According to r2SCAN+D3, K2Mg(CO3)2 (R-3m) has a formation energy from the elements of -2.10 eV/atom.